{"compound": "ScAl16N17", "space_group": "Cmc21", "method": "DFT-r2SCAN", "static permittivity": 8.7}